First-principles data

Calculations on CdSb (P4/mmm) with PBEsol yield a unit cell volume of 106.9 Å³ and a number of formula units Z of 2.
With r2SCAN, we obtain for LiSClO$_{3}$ (P1, No. 1) a unit cell volume of 115.1 Å³, a number of formula units Z of 1 and a volume per atom of 19.19 Å³.
Calculations on Rb2CaSiS4 (I-42m) with r2SCAN+rVV10 yield a unit cell volume (Z = 2) of 423.0 Å³.
With PET-OMAD-S (machine-learned potential), we obtain for the magnesium tin selenide Mg$_{3}$SnSe$_{4}$ (Cmmm, No. 65) a unit cell volume (16 atoms) of 351.3 Å³.